formula & symmetry & functional & result \\
\hline
ordered Zr$_{0.5}$Ti$_{0.5}$O$_{2}$ & No. 65 & MACE-MPA-0 (machine-learned potential) & unit-cell volume (12 atoms) 143.8 Å³; volume per atom 11.98 Å³ \\
villiaumite (sodium fluoride) & - & SevenNet-0+D3(BJ) (machine-learned potential) & unit cell volume 98.99 Å³; number of formula units Z 4 \\
AlGa$_{2}$In$_{3}$Sb$_{6}$ & No. 21 & GGA-PBEsol & cell volume (Z = 2) 758.3 Å³ \\
HgMgO$_{2}$ & No. 166 & r2SCAN+rVV10 & conventional cell volume (hexagonal axes) 157.1 Å³; number of formula units Z 3 \\
GaInTe$_{3}$ & No. 36 & rev-vdW-DF2 & cell volume V 648.8 Å³; number of atoms in the cell 20; volume per atom 32.44 Å³ \\
SnZrHfS$_{6}$ & No. 156 & PBE+D3(BJ) & unit cell volume (9 atoms) 197.6 Å³; volume per atom 21.96 Å³ \\
La$_{6}$Ge$_{2}$RuS$_{14}$ & No. 143 & r2SCAN meta-GGA & unit cell volume (23 atoms) 540.3 Å³; volume per atom 23.49 Å³ \\
Pb$_{8}$CdNi & No. 21 & PET-OMat-S (machine-learned potential) & conventional cell volume 597.3 Å³; number of formula units Z 2 \\